DFT results

Rb2TeSe2 (Imm2) / DFT-HSE06 / computed band gap 1.2 eV